Computed values

[r²SCAN] La2Ba2O5 (space group Pnma): Cv (T = 50 K) = 63.9 J/(mol K), Cv (T = 100 K) = 124.2 J/(mol K), Cv (T = 200 K) = 180.9 J/(mol K), Cv (T = 298 K) = 201.6 J/(mol K), Cv (T = 600 K) = 217.8 J/(mol K), Cv (T = 1000 K) = 222.3 J/(mol K)
[r²SCAN] Cu6BiO8 (space group Fm-3m): Cv (T = 50 K) = 46 J/(mol K), Cv (T = 100 K) = 123 J/(mol K), Cv (T = 200 K) = 240 J/(mol K), Cv (T = 298 K) = 298 J/(mol K), Cv (T = 600 K) = 352 J/(mol K), Cv (T = 1000 K) = 366 J/(mol K)
[r2SCAN+rVV10] VCuCaTe3 (space group P21/m): Cv (T = 50 K) = 64.8 J/(mol K), Cv (T = 100 K) = 114.0 J/(mol K), Cv (T = 200 K) = 139.2 J/(mol K), Cv (T = 298 K) = 144.6 J/(mol K), Cv (T = 600 K) = 148.2 J/(mol K), Cv (T = 1000 K) = 149.4 J/(mol K)
[r²SCAN] zircon-type VTbO4: Cv (T = 50 K) = 18.6 J/(mol K), Cv (T = 100 K) = 51.6 J/(mol K), Cv (T = 200 K) = 90.6 J/(mol K), Cv (T = 298 K) = 111.0 J/(mol K), Cv (T = 600 K) = 136.2 J/(mol K), Cv (T = 1000 K) = 144.0 J/(mol K)
[r²SCAN] AcHS (space group P63/mmc): Cv (T = 50 K) = 17.7 J/(mol K), Cv (T = 100 K) = 34.5 J/(mol K), Cv (T = 200 K) = 47.1 J/(mol K), Cv (T = 298 K) = 54.0 J/(mol K), Cv (T = 600 K) = 66.0 J/(mol K), Cv (T = 1000 K) = 71.1 J/(mol K)
[r2SCAN+rVV10] AlSr2GeP (space group P21/m): Cv (T = 50 K) = 42.5 J/(mol K), Cv (T = 100 K) = 80.0 J/(mol K), Cv (T = 200 K) = 107.5 J/(mol K), Cv (T = 298 K) = 116.0 J/(mol K), Cv (T = 600 K) = 122.5 J/(mol K), Cv (T = 1000 K) = 124.0 J/(mol K)
[r²SCAN] Cu2MoO5 (space group C2/m): Cv (T = 50 K) = 33.6 J/(mol K), Cv (T = 100 K) = 75.2 J/(mol K), Cv (T = 200 K) = 126.4 J/(mol K), Cv (T = 298 K) = 152.8 J/(mol K), Cv (T = 600 K) = 184.0 J/(mol K), Cv (T = 1000 K) = 193.6 J/(mol K)
[r²SCAN] BaVO6P (space group P21/c): Cv (T = 50 K) = 30.6 J/(mol K), Cv (T = 100 K) = 69.3 J/(mol K), Cv (T = 200 K) = 122.4 J/(mol K), Cv (T = 298 K) = 154.8 J/(mol K), Cv (T = 600 K) = 198.0 J/(mol K), Cv (T = 1000 K) = 214.2 J/(mol K)